Computed values

Calculations on Sr2ScNbO6 (P21/c) with r2SCAN, harmonic, at constant volume yield a harmonic heat capacity at 298 K by r2SCAN of 201 J/(mol K).
Calculations on AlLaPd4Sc2 (R-3m, rhombohedral) with r²SCAN yield an E above hull of 56 meV atom⁻¹, an atomisation energy per atom of 4.86 eV/atom, a density of states at the Fermi level of 0.61 per eV per atom, a Sommerfeld constant without mass enhancement of 11.52 mJ/(mol K²) and a ρ_calc of 7.29 g/cc.